Computed values

Q: What does HSE12s+SOC give for CaLi (Pm-3m)?
A: The cell volume is 65.52 Å³ and the number of atoms in the cell is 2.

Q: What does MS2 give for rock-salt LaS (Fm-3m)?
A: The unit cell volume (Z = 4) is 201.3 Å³ and the volume per atom is 25.16 Å³.

Task: estimate the PBEsol result for Ba4PO (No. 10).
Answer: volume of the conventional unit cell 231.9 Å³, number of formula units Z 1 and volume per atom 38.65 Å³

Q: What does LDA give for TiAl5 (No. 164)?
A: The cell volume V is 189.7 Å³ and the number of formula units Z is 2.